Simulation summary

BeMgSiS₄ [I4̄, no. 82] by r²SCAN+rVV10 -> net spin moment 0.00 μB per atom
Au₈Pd₂Sc [C2/m, no. 12] by r²SCAN -> ε2 at 3 eV excluding the intraband (Drude) term 11, ε2 at 5 eV excluding the intraband (Drude) term 6.5
(113) Sn₂Au₂Sr surface [P4/nmm, no. 129] by r²SCAN -> surface energy per unit area 0.69 J/m^2
Ho₂O₆S [C2/c, no. 15] by r²SCAN -> low-frequency dielectric constant 13.0
YInGeS4 [P21] by HSE06 -> calculated band gap 2.15 eV
C₁₂H₁₃Cl₃N₄O [P1̄, no. 2] by r²SCAN+rVV10 -> energy separation between the two highest valence bands 0.01 eV
ScZn [Pnma] by r²SCAN -> Sc 3d PDOS per atom integrated over occupied states 2.2, Sc 3d-band center vs. EF (occupied states) -1.59 eV, Zn 3d PDOS per atom integrated over occupied states 9.9, Zn 3d-band center vs. EF (occupied states) -7.39 eV
Zr2VNi9 [P4/mmm] by r²SCAN + spin-orbit coupling -> orbital moment μL of V for spins parallel to the c axis -0.017 Bohr magnetons
NiCrTe4 [P2/m] by r²SCAN+rVV10 -> layer exfoliation energy 29.3 meV/Å^2, exfoliation energy per atom 127 meV atom⁻¹, exfoliation energy of the unrelaxed monolayer 38.0 meV/Å^2, single-layer electronic density of states at the Fermi energy 0.21 per eV per atom, Φ_monolayer 5.15 eV
C₇H₉BrClNO₄ [P1̄, no. 2] by r²SCAN+rVV10 shifted to the HSE06 gap -> refractive index at 589 nm in a direction 46° from the a axis 1.57, refractive index for 589 nm light polarised at an angle of 23° to the b-axis 1.78, 589 nm refractive index for polarization 22° off the c-axis 1.87
ZnMg₃O₄ [R3̄m, no. 166] by r²SCAN -> modulus of rigidity 111 GPa, modulus of elasticity 274 GPa, Poisson ratio (ν) 0.24, ρ 4.47 g/cm³, inverse volume compressibility 173 GPa, A^U 0.38
ThOS [P4/nmm] by r²SCAN -> principal EFG component Vzz at the Th site 2.36 ×10²¹ V/m², EFG asymmetry parameter η at the Th site 0.00, absolute value of the nuclear quadrupole coupling constant of thorium 178 MHz, maximum thorium nuclear quadrupole resonance (NQR) frequency 53.4 MHz, principal EFG component Vzz at the O site 0.62 ×10²¹ V/m², EFG asymmetry parameter η at the O site 0.00